We ran DFT-r2SCAN on UNi2P2 [I4/mmm] and found that its average Bader volume per U atom is 18.9 Å3, its average Bader volume per Ni atom is 10.9 Å3 and its average Bader volume per P atom is 15.5 Å3.